* Sr2Rh4PtSn3 (No. 115): DFT-r2SCAN DOS(E_F) (with SOC) 0.37 per eV per atom
* film of I-42d AgInSe2 (101) on I-42d AgInS2 (101): r2SCAN+rVV10 with dielectric-dependent hybrid r2SCAN band edges (remark: not checked against measurements) valence band offset E_v(AgInSe2) − E_v(AgInS2) 0.42 eV, conduction band offset E_c(AgInSe2) − E_c(AgInS2) -0.30 eV
* Ti8Nb2Rh (No. 12): DFT-r2SCAN minimum titanium–rhodium bond distance d_min 2.56 Å, nearest-neighbour Ti–Ti distance 2.66 Å, minimum titanium–niobium bond distance d_min 2.77 Å
* YSe3 (Cmcm): r2SCAN+rVV10 Bader partial charge averaged over Y sites 1.91 e, Bader partial charge averaged over Se sites -0.64 e
* Gd2GeAt2 (No. 166): r2SCAN+rVV10 shifted to the HSE06 gap refractive index for 589 nm light polarised normal to the c axis 2.29, n (E ∥ c, λ = 589 nm) 3.56
* ordered Hf0.25Ti0.75N (No. 221), dilute O-on-N substitution: DFT-r2SCAN (remark: with a chemical potential of -2.92 eV for the replaced atom) solution energy E_sol (elemental solute reference) -4.79 eV
* LaInS2 (No. 194): r2SCAN+rVV10 formation energy relative to the convex hull 150 meV per atom, E_coh 4.87 eV per atom, volumetric mass density 4.62 g/cm3
* Fe3GaZn2 (No. 123): MACE-MPA-0 (machine-learned potential) (remark: doubtful: the cell is unstable against strain in DFT) elastic stiffness c11 88.14 GPa, elastic stiffness c12 160.6 GPa, elastic stiffness c13 122.1 GPa, elastic stiffness c33 207.3 GPa, elastic stiffness c44 94.94 GPa
* Bi2Te3 (No. 164), holes: r2SCAN + SOC (remark: The undoped crystal's own electrons and holes change the coefficient by 10 μV/K or more up to 10¹⁹ per cm³ at 300 K, up to 10²⁰ at 600 K and up to 10²⁰ at 900 K, and the second set's often at heavier doping and lower temperature too. Those values, of which some even have their sign reversed, hang on the gap, and on giving electrons and holes the same relaxation time. r2SCAN usually makes a gap too narrow. HSE06 gives these bands a gap of 0.11 eV) S (600 K, doping 1e+18 cm⁻³) -38 μV K⁻¹, S (600 K, doping 1e+19 cm⁻³) 20 μV K⁻¹, S (600 K, doping 1e+20 cm⁻³) 174 μV K⁻¹, S (600 K, doping 1e+21 cm⁻³) 98 μV K⁻¹
* Ba2La2Se5 (No. 64): DFT-HSE06 electronic contribution to the dielectric constant 6.28, index of refraction 2.51, birefringence magnitude 0.099, normal-incidence reflectivity from ε_∞ 0.184, electronic polarizability α_e 41.4 Å³ per formula unit
* TiAu4 (I4/m), -0.75% uniaxial strain along [100]: DFT-PBEsol lowest zone-center optical phonon frequency (negative if imaginary) 73.12 cm-1
* InCl (Cmcm), holes: r2SCAN + SOC S (300 K, doping 1e+18 cm⁻³) 460 μV K⁻¹, S (300 K, doping 1e+19 cm⁻³) 267 μV K⁻¹, S (300 K, doping 1e+20 cm⁻³) 102 μV K⁻¹, S (300 K, doping 1e+21 cm⁻³) 13 μV K⁻¹